When Sc₂Te₂S (R-3m) is calculated with vdW-DF-C09, the conventional cell volume (hexagonal axes, Z = 3) is 364.0 Å³ and the volume per atom is 24.27 Å³.
When Ru₃NbTa₆ (P2₁/m) is calculated with r2SCAN, the conventional cell volume is 330.4 Å³, the number of atoms in the cell is 20 and the volume per atom is 16.52 Å³.
We ran r2SCAN on NiAgAl2 (Fm-3m) and found that its conventional cell volume is 221.1 Å³ and its number of formula units Z is 4.
When NiGeP (P2₁/c) is calculated with r2SCAN, the conventional cell volume (Z = 4) is 172.9 Å³.
We ran r2SCAN on SrInAs (P3m1) and found that its conventional cell volume is 90.63 Å³, its number of formula units Z is 1 and its volume per atom is 30.21 Å³.
When BiKF₆ (R-3) is calculated with PBE, the conventional cell volume (hexagonal axes) is 603.4 Å³ and the number of atoms in the cell is 24.
We ran r2SCAN+rVV10 on TlTmIn2Cl6 (R-3) and found that its conventional cell volume (hexagonal axes, 30 atoms) is 925.8 Å³.
When Eu₆STe₅ (C2/m) is calculated with MACE-MPA-0 (machine-learned potential), the conventional cell volume is 795.1 Å³ and the number of formula units Z is 2.
We ran SevenNet-l3i5 (machine-learned potential) on As (Pm-3m) and found that its conventional cell volume (1 atom) is 20.28 Å³.
When Bi₂PbS₄ (R-3m) is calculated with r2SCAN+rVV10, the conventional cell volume (hexagonal axes, 21 atoms) is 548.9 Å³.
We ran PET-OMAD-S (machine-learned potential) on Zr₄Hf₂B₃C (C2) and found that its conventional cell volume is 325.9 Å³, its number of formula units Z is 2 and its volume per atom is 16.30 Å³.
We ran r2SCAN on Ge2TiTe4 (C2/m) and found that its conventional cell volume is 401.7 Å³, its number of formula units Z is 2 and its volume per atom is 28.69 Å³.
When Co₂₀TaHf₂B₆ (Fm-3m) is calculated with r2SCAN, the conventional cell volume (116 atoms) is 1186 Å³.
When B1 ZnO is calculated with LDA, the conventional cell volume (Z = 4) is 75.69 Å³.
When Zn₂Ag₃F₈ (C2/m) is calculated with PET-MAD-S 1.6 (machine-learned potential), the conventional cell volume is 374.9 Å³ and the number of atoms in the cell is 26.
When GaRuSc (Imma) is calculated with r2SCAN+SOC, the conventional cell volume (12 atoms) is 196.3 Å³ and the volume per atom is 16.35 Å³.
We ran r2SCAN+SOC on AgMgSn (I4mm) and found that its conventional cell volume is 126.8 Å³ and its number of formula units Z is 2.
When Ti₃WO₈ (P2/m) is calculated with PET-OMat-S (machine-learned potential), the conventional cell volume (12 atoms) is 133.4 Å³ and the volume per atom is 11.12 Å³.
When VW₃S₈ (P-6m2) is calculated with rev-vdW-DF2, the conventional cell volume (Z = 1) is 212.8 Å³.
We ran PBE+D3(BJ) on LiBiSb₇InTe₁₄ (Pm) and found that its conventional cell volume (24 atoms) is 736.5 Å³ and its volume per atom is 30.69 Å³.
When GdAlWO6 (P-31c) is calculated with HSE06, the conventional cell volume (18 atoms) is 216.2 Å³.
When Ti₂ZrHfSi₈ (Cm) is calculated with r2SCAN, the conventional cell volume is 368.3 Å³ and the number of formula units Z is 2.
When ReNb₃Se₈ (Cm) is calculated with rVV10, the conventional cell volume (24 atoms) is 533.9 Å³ and the volume per atom is 22.25 Å³.
We ran SCAN on rock salt BaO and found that its conventional cell volume is 169.7 Å³, its number of atoms in the cell is 8 and its volume per atom is 21.21 Å³.
We ran r2SCAN on SnRuMg₂ (F-43m) and found that its conventional cell volume (Z = 4) is 278.4 Å³.
We ran r2SCAN+D3(BJ) on RbBrF₂ (R-3m) and found that its conventional cell volume (hexagonal axes, Z = 3) is 317.8 Å³.
We ran optPBE-vdW on GaIn₂Sc₃N₆ (P3m1) and found that its conventional cell volume is 176.4 Å³ and its number of formula units Z is 1.
When ZrCeSb (P4/nmm) is calculated with r2SCAN+rVV10, the conventional cell volume (6 atoms) is 164.4 Å³.
When PbSn₃Mo₄O₁₆ (R3) is calculated with r2SCAN, the conventional cell volume (hexagonal axes) is 1187 Å³ and the number of formula units Z is 3.
We ran rev-vdW-DF2 on ScGe2SbTe5 (P3m1) and found that its conventional cell volume (Z = 1) is 262.5 Å³.
We ran LDA on InAl2GaBAs5 (Cm) and found that its conventional cell volume is 422.6 Å³, its number of formula units Z is 2 and its volume per atom is 21.13 Å³.
When InV₂N (R-3m) is calculated with PBEsol, the conventional cell volume (hexagonal axes, 12 atoms) is 154.4 Å³ and the volume per atom is 12.87 Å³.